First-principles data

1. CuZn$_{2}$MnSe$_{4}$ (No. 121): r2SCAN meta-GGA copper electric field gradient (V$_{zz}$) 1.52 ×10²¹ V/m², η of the EFG at Cu 0.00, absolute value of the nuclear quadrupole coupling constant of copper 8.07 MHz, highest zero-field quadrupole resonance frequency of the Cu nuclei 4.03 MHz, zinc electric field gradient (V$_{zz}$) -0.26 ×10²¹ V/m², η of the EFG at Zn 0.00
2. Ca$_{2}$TaPt$_{3}$Ge$_{4}$ (No. 115): r2SCAN meta-GGA calcium electric field gradient (V$_{zz}$) 0.97 ×10²¹ V/m², η of the EFG at Ca 0.66, absolute value of the nuclear quadrupole coupling constant of calcium 0.956 MHz, highest zero-field quadrupole resonance frequency of the Ca nuclei 0.195 MHz, η of the EFG at Ta 0.00
3. La$_{2}$AlGe$_{3}$ (No. 25): r2SCAN meta-GGA aluminum electric field gradient (V$_{zz}$) 0.43 ×10²¹ V/m², η of the EFG at Al 0.79, absolute value of the nuclear quadrupole coupling constant of aluminum 1.51 MHz, highest zero-field quadrupole resonance frequency of the Al nuclei 0.413 MHz
4. Al$_{2}$BiP (No. 122): r²SCAN+rVV10 aluminum electric field gradient (V$_{zz}$) -1.02 ×10²¹ V/m², η of the EFG at Al 0.56, absolute value of the nuclear quadrupole coupling constant of aluminum 3.60 MHz, highest zero-field quadrupole resonance frequency of the Al nuclei 1.02 MHz, bismuth electric field gradient (V$_{zz}$) -3.47 ×10²¹ V/m², η of the EFG at Bi 0.00
5. NdMg$_{2}$Cu$_{9}$ (No. 194): r2SCAN meta-GGA magnesium electric field gradient (V$_{zz}$) -0.02 ×10²¹ V/m²
6. La$_{8}$Bi$_{4}$AsTe$_{3}$ (No. 166): r²SCAN+rVV10 arsenic electric field gradient (V$_{zz}$) -1.17 ×10²¹ V/m², η of the EFG at As 0.00, absolute value of the nuclear quadrupole coupling constant of arsenic 8.77 MHz, highest zero-field quadrupole resonance frequency of the As nuclei 4.39 MHz, tellurium electric field gradient (V$_{zz}$) -2.48 ×10²¹ V/m², η of the EFG at Te 0.29
7. BaZr$_{4}$S$_{8}$ (No. 166): r²SCAN+rVV10 barium electric field gradient (V$_{zz}$) -9.36 ×10²¹ V/m², η of the EFG at Ba 0.00, absolute value of the nuclear quadrupole coupling constant of barium 53.4 MHz, highest zero-field quadrupole resonance frequency of the Ba nuclei 26.7 MHz
8. RbLa$_{2}$CuSe$_{3}$S (No. 63): r²SCAN+rVV10 rubidium electric field gradient (V$_{zz}$) -1.46 ×10²¹ V/m², η of the EFG at Rb 0.23, absolute value of the nuclear quadrupole coupling constant of rubidium 4.71 MHz, highest zero-field quadrupole resonance frequency of the Rb nuclei 2.37 MHz, lanthanum electric field gradient (V$_{zz}$) -1.72 ×10²¹ V/m², η of the EFG at La 0.86